Ba7PbW16O48 (C2/m)
functional: r²SCAN+U
volumetric mass density: 7.25 g/cc
decomposition energy (negative if stable): 69 meV atom⁻¹